- NiAsSe [P2_13]: GGA-PBEsol volume of the conventional unit cell (12 atoms) 193.2 Å³, volume per atom 16.10 Å³
- Mn2La2O3Se2 [I4/mmm]: r²SCAN volume of the conventional unit cell 323.6 Å³, number of formula units Z 2
- LiI2Br [P1]: r2SCAN+rVV10 unit cell volume 259.8 Å³, number of atoms in the cell 8, volume per atom 32.48 Å³
- VCu3 [Pm-3m]: r²SCAN conventional cell volume (4 atoms) 50.36 Å³
- PtCuMoW [Pmmm]: GGA-PBEsol unit cell volume (Z = 1) 57.21 Å³
- diamond cubic Si [Fd-3m]: GFN1-xTB (tight binding) conventional cell volume 175.8 Å³, number of atoms in the cell 8, volume per atom 21.98 Å³
- NbSe2 [Fmm2]: r2SCAN+D3(BJ) unit cell volume 267.2 Å³, number of formula units Z 4
- antiperovskite Ni3MgC: GGA-PBEsol volume of the conventional unit cell (Z = 1) 53.65 Å³